r2SCAN run on Co4Ni4Rh in I4/mmm, #139 finished: total spin moment per formula unit = 11.30 μB
r²SCAN+U run on InCrSbO6 in P42nm, #102 finished: magnetic moment = 2.00 μB/formula unit
r²SCAN+U run on NaUF5 in P21/c, #14 finished: magnetic moment per formula unit = 2.00 μB
r2SCAN run on Os4Al13 in C2/m, #12 finished: M_tot = 0.00 μB per formula unit
r²SCAN+U run on GdAgTiO4 in Pnma, #62 (remark: the magnetic order is undecided) finished: total spin moment per formula unit = 0.00 μB
r²SCAN+D4 run on LiCuSbO4 in P2/c, #13 finished: magnetic moment per formula unit = 0.00 μB
r2SCAN run on VCr4GaGe2 in I4/mcm, #140 finished: net moment = 0.00 μB/formula unit
PBEsol run on VZnCd2Pb3 in C2/m, #12 (remark: not the ground state) finished: total magnetic moment per formula unit = 2.42 μ_B
r²SCAN+rVV10 run on Tl5Te3 in I4/mcm finished: total magnetic moment per formula unit = 0.00 μ_B
PBEsol run on Pd8NiPt3 in P1, #1 (remark: another spin order may be lower) finished: magnetic moment = 3.63 μB per formula unit
PBE run on BaSr2Mg3Ge3 in P21/m, #11 finished: net magnetic moment = 0.00 μB per formula unit
r2SCAN run on Mg2Ni20GeB6 in Fm-3m, #225 finished: total spin moment = 0.00 μB per formula unit